First-principles data

crystal	space group	theory	remark	result
Li2AlGaC2	P-4m2, tetragonal	LDA	-	cell volume (6 atoms) 57.18 Å³
Ba7BrClF12	P-6, hexagonal	r2SCAN	-	volume of the unit cell 413.9 Å³; number of atoms in the cell 21; volume per atom 19.71 Å³
V4O5F7	P1, triclinic	r²SCAN+U	-	conventional cell volume (Z = 1) 197.1 Å³
PbCdBr2I2	C2/m, monoclinic	r²SCAN+D3(BJ)	-	volume of the unit cell (Z = 2) 433.2 Å³; volume per atom 36.10 Å³
Li	Fm-3m	MACE-MPA-0 (machine-learned potential)	-	unit-cell volume (4 atoms) 79.98 Å³
RbNaMg2Bi2	P4mm, tetragonal	GAM	-	conventional cell volume 221.9 Å³; number of formula units Z 1
Sc6Te3SeS2	C2/m, monoclinic	r2SCAN	-	volume of the conventional unit cell 523.2 Å³; number of formula units Z 2
Fr3MnCl5	I4/mcm, tetragonal	r²SCAN+U+rVV10	-	unit cell volume (36 atoms) 1280 Å³
CaAu2AsTe	P3m1, trigonal	r2SCAN	-	cell volume (Z = 1) 127.4 Å³
SnGeAs2	I-42d	HISS	doubtful: it relaxed to a cell whose proportions differ from the given one's by over 8%	unit cell volume 402.1 Å³; number of formula units Z 4; volume per atom 25.13 Å³
EuSO4	I-42m, tetragonal	r2SCAN	-	cell volume 170.4 Å³; number of formula units Z 2
Cd4Zn3S6Se	R3m, rhombohedral	HSE06	-	conventional cell volume (hexagonal axes, Z = 3) 987.3 Å³